Computed values

[DFT-r2SCAN] Sr2La4Mg2RuO12 (#129): n(O 2p) per atom summed over filled states = 5.0, normalized first moment of the occupied O 2p projected density of states about E_F = -2.85 eV
[r2SCAN+rVV10] C12H10B2N2O2 (#14): bulk modulus = 15 GPa
[DFT-r2SCAN] V3MoRu (#12): shortest V–Ru bond length = 2.57 Å, smallest vanadium–vanadium separation d_min = 2.58 Å, shortest V–Mo bond length = 2.59 Å
[DFT-r2SCAN] Cs2TlCu2F7 (#139): computed band gap E_g = 0.0 eV
[AM05] Pb3Cd5S6Te2 (#8), As replacing S (site 2 of 6), 1 in every 12 substituted (remark: doubtful: it includes the strain energy of another functional's geometry): energy of substitution = 1.8 eV
[DFT-r2SCAN] MnRuRh6 (P4/mmm): computed band gap E_g = 0.0 eV
[DFT-r2SCAN] KTbMo2O8 (#60): average QTAIM atomic volume of K = 20.6 Å3, average QTAIM atomic volume of Tb = 13.3 Å3, average QTAIM atomic volume of Mo = 10.0 Å3, average QTAIM atomic volume of O = 15.8 Å3
[DFT-r2SCAN] YbPd2Ge2 (#139): modulus of the germanium nuclear quadrupole coupling e²Qq/h = 20.2 MHz, frequency of the uppermost Ge NQR line = 3.36 MHz
[DFT-HSE06] CsK2AsO4 (#121), under 10 GPa: computed band gap E_g = 6.1 eV
[r2SCAN+D3(BJ)] Hf2TiS5Se (Cm), +1.5% uniaxial strain along [100] (remark: without LO-TO splitting): ω_max(Γ) = 344 cm-1
[DFT-r2SCAN] MgHfZn2 (#160) (remark: the magnetic order is undecided): largest local moment = 0.61 μ_B, saturation magnetization = 0.10 T, absolute DOS spin polarization at E_F = 17 %, FM stabilisation energy against the most favourable competing order = 0.0 meV per magnetic atom
[MACE-MPA-0 (machine-learned potential)] ordered Cs0.25K0.25Na2.5As (#12): volume per atom = 32 A^3/atom
[DFT-PBEsol] ordered Ba0.5Sr0.5MgTaN3 (#59): net magnetization = 0.0 Bohr magnetons per atom
[DFT-r2SCAN] CrRh8Pt2 (#12): saturation magnetization = 0.017 T, spin polarisation at the Fermi level = 4 %
[r2SCAN+U+rVV10] NiAl2S4 (#164): area-normalized exfoliation energy = 15.6 meV Å⁻², exfoliation energy excluding the vdW contribution = 2.54 meV Å⁻²
[r2SCAN+rVV10] NbCu2CoAl2 (#51), under uniaxial strain of -2% in the [010] direction: volume per atom = 13 A^3/atom